1. LiCu2P2 (I4/mmm): r²SCAN ε<sub>2</sub> at 0.5 eV excluding the intraband (Drude) term 9.1, ε<sub>2</sub> at 0.75 eV excluding the intraband (Drude) term 4.9, ε<sub>2</sub> at 1 eV excluding the intraband (Drude) term 3.3, ε<sub>2</sub> at 1.25 eV excluding the intraband (Drude) term 3.3, ε<sub>2</sub> at 1.5 eV excluding the intraband (Drude) term 2.4, ε<sub>2</sub> at 2 eV excluding the intraband (Drude) term 4.1